First-principles data

Compound & Symmetry & experiment & Method & Heat capacity Cv at 50 K [J/(mol K)] & Heat capacity Cv at 100 K [J/(mol K)] & Heat capacity Cv at 200 K [J/(mol K)] & Heat capacity Cv at 298 K [J/(mol K)] & Heat capacity Cv at 600 K [J/(mol K)] & Heat capacity Cv at 1000 K [J/(mol K)] \\
\hline
EuMgH4 & Cmc2_1, orthorhombic & - & r²SCAN & 18.6 & 34.2 & 55.2 & 75.0 & 115.8 & 135.0 \\
dolomite-type BaTi(BO3)2 & R-3 & - & r²SCAN & 33 & 72 & 127 & 161 & 212 & 234 \\
YSc3S6 & P2_1/m, monoclinic & - & r²SCAN & 38 & 120 & 200 & 225 & 243 & 247 \\
RuSbO4 & P2_1/c, monoclinic & - & r²SCAN & 9.6 & 37.2 & 82.2 & 108.6 & 136.8 & 144.6 \\
BaZnB2O5 & C2, monoclinic & - & r²SCAN & 35.1 & 72.9 & 117.9 & 145.8 & 189.9 & 209.7 \\
Ca4Nb2O9 & P21/c & - & r²SCAN & 39 & 123 & 238 & 296 & 350 & 364 \\
Ba2YWO6 & C2/m, monoclinic & - & r2SCAN+U & 53 & 115 & 179 & 208 & 237 & 245 \\
LiNd2HO3 & Immm & - & r²SCAN & 21.0 & 56.0 & 102.9 & 126.7 & 156.1 & 166.6 \\
CdC4N2H4Cl2 & C2/m, monoclinic & - & r2SCAN+rVV10 & 47 & 91 & 129 & 157 & 225 & 268 \\
BaPr2NiO5 & Immm & - & r2SCAN+U & 45.9 & 100.8 & 164.7 & 191.7 & 215.1 & 221.4 \\
CaNbSbO6 & P-31c, trigonal & - & r²SCAN & 25.2 & 66.6 & 130.5 & 168.3 & 207.0 & 217.8 \\
Ba2CaB6O12 & R-3, rhombohedral & - & r²SCAN & 69 & 151 & 248 & 315 & 428 & 481 \\
KAl2Br7 & P2_1/c, monoclinic & - & r2SCAN+rVV10 & 129 & 179 & 218 & 233 & 245 & 248 \\
BaLaCuTe3 & P2_1/m, monoclinic & - & r2SCAN+rVV10 & 85.2 & 127.2 & 143.4 & 147.0 & 148.8 & 149.4 \\
Sr2CoWO6 (strontium cobalt tungstate) & P2_1/c, monoclinic & - & r2SCAN+U & 40 & 98 & 166 & 200 & 234 & 244 \\
BaAsF5 & Pbcm & - & r²SCAN & 46.9 & 90.3 & 135.8 & 154.0 & 168.7 & 172.2 \\
Mg(OH)F (magnesium hydroxyfluoride) & Pnma, orthorhombic & - & r²SCAN & 4.4 & 20.8 & 50.4 & 66.4 & 83.6 & 89.6 \\
Fe14O15 & P-1, triclinic & - & r2SCAN+U & 72 & 249 & 493 & 600 & 687 & 710 \\
BiCuSe2 & Pnma, orthorhombic & - & r2SCAN+rVV10 & 46.4 & 76.4 & 92.8 & 96.4 & 98.8 & 99.6 \\
TlClO3 (thallium chlorate) & R3m, rhombohedral & - & r²SCAN & 46.5 & 66.0 & 82.5 & 94.5 & 113.0 & 120.0 \\
GeS (germanium monosulfide) & P6_3mc, hexagonal & GeS (Pnma): heat capacity 11.424 cal/(mol K) (298 K) & r2SCAN+rVV10 & 15.8 & 29.0 & 41.8 & 45.8 & 48.8 & 49.4 \\
RbAuS & Cmcm, orthorhombic & - & r2SCAN+rVV10 & 39.9 & 55.2 & 67.2 & 70.8 & 73.8 & 74.4 \\
Cs2NpBr6 & Fm-3m, cubic & - & r2SCAN+rVV10 & 145.8 & 193.5 & 215.1 & 220.5 & 223.2 & 224.1 \\
CuZnW2O8 & P1, triclinic & - & r²SCAN & 36 & 94 & 176 & 222 & 274 & 289 \\
Mg3V2O8 & Cmce & - & r²SCAN & 17 & 75 & 177 & 231 & 292 & 312 \\
Fr2LiBiBr6 & Fm-3m, cubic & - & r2SCAN+rVV10 & 163 & 215 & 239 & 245 & 248 & 249 \\
LaV3O9 & P2_1/m, monoclinic & - & r²SCAN & 43 & 107 & 190 & 235 & 292 & 312 \\
Ni2Te3O8 & C2/c & - & r2SCAN+U & 46 & 113 & 204 & 252 & 302 & 316 \\
Sr2MnO3F & P4/nmm, tetragonal & - & r2SCAN+U & 28.7 & 75.6 & 126.7 & 147.7 & 166.6 & 171.5 \\
β-magnesium sulfate (MgSO4) & - & MgSO4 (phase not stated): heat capacity 96.5 J/(mol K) (298 K) & r²SCAN & 11.4 & 36.6 & 72.6 & 94.2 & 127.2 & 140.4 \\
AsSBr & P21/c & - & r2SCAN+rVV10 & 28.5 & 48.0 & 64.2 & 69.6 & 73.5 & 74.4 \\
Ca2BiZrO6 & R3, rhombohedral & - & r²SCAN & 30 & 91 & 173 & 208 & 238 & 245 \\